Calculated properties

AgBPd₄ [Immm] / r2SCAN / colour CIELAB (L*): 83 / colour CIELAB (a*): -1 / colour CIELAB (b*): 5 / colour CIELAB (C*): 5